First-principles data

We ran r2SCAN+D3(BJ) on K2TeO3 (space group No. 150) and found that its cell volume V is 236.4 Å³, its number of formula units Z is 2 and its volume per atom is 19.70 Å³.